Within ensemble Monte Carlo (on r2SCAN's valleys corrected by HSE06), CuAu-ordered Ga$_{2}$SbAs (space group P$\bar{4}$m2) is found to have an electron velocity roll-off from the peak field E$_{p}$ to 2E_p of 4 %, an electron peak velocity v$_{peak}$ of 1.35 10⁷ cm/s, an electric field to reach 90% of the maximum electron drift velocity of 1.0 kV/cm, a longitudinal electron mobility (∥ E, Monte Carlo) of 18000 cm²/Vs and a mean electron velocity over the first 50 nm of travel (E = 100 kV/cm) of 4.85 10⁷ cm/s. Ta$_{2}$Ti$_{2}$ZnCu$_{2}$O$_{12}$ (space group P1) was studied in r2SCAN+U, where its shear elastic modulus equals 74 GPa and its Young's modulus of elasticity equals 193 GPa. Sr3Al2P4 (space group C2/c) was studied in DFT (r2SCAN), where its shear elastic modulus equals 33 GPa and its Young's modulus of elasticity equals 83 GPa. Within r2SCAN+rVV10, Ca2SnBi6 (space group C2/m) is found to have an ε′(633 nm) of -11 and an imaginary relative permittivity (2nk) at 633 nm of 25.